[GGA-PBEsol] NiPt2Te6 (No. 162): volume of the unit cell (9 atoms) = 212.2 Å³, volume per atom = 23.57 Å³
[r2SCAN+rVV10] AsK3Se3 (No. 198): volume of the unit cell = 894.6 Å³, number of atoms in the cell = 28, volume per atom = 31.95 Å³
[r²SCAN] Al2Re3Ti2 (No. 139): volume of the unit cell (Z = 2) = 206.1 Å³, volume per atom = 14.72 Å³
[GFN1-xTB (tight binding)] CGe4Si4Sn (No. 1): volume of the unit cell (10 atoms) = 206.3 Å³
[GGA-PBEsol] YP (Fm-3m): volume of the unit cell (Z = 4) = 175.9 Å³, volume per atom = 21.98 Å³
[MACE-MPA-0 (machine-learned potential)] GeMgO4Zn2 (No. 25): volume of the unit cell = 113.1 Å³, number of formula units Z = 1, volume per atom = 14.14 Å³
[HSE] CsLaSTe (No. 1): volume of the unit cell (Z = 3) = 459.2 Å³, volume per atom = 38.27 Å³
[r²SCAN] Ca3Ho4O9 (No. 12): volume of the unit cell = 445.1 Å³, number of formula units Z = 2
[r²SCAN] Th2UAl4 (Immm): volume of the unit cell (14 atoms) = 353.4 Å³, volume per atom = 25.24 Å³
[GGA-PBEsol] Ag2AuSn (No. 12): volume of the unit cell (Z = 2) = 146.0 Å³
[SevenNet-l3i5 (machine-learned potential)] BBe2F2KO3 (No. 155): volume of the unit cell (hexagonal axes) = 335.7 Å³, number of atoms in the cell = 27
[r²SCAN] In5La3O12 (No. 230): volume of the unit cell = 2389 Å³, number of formula units Z = 8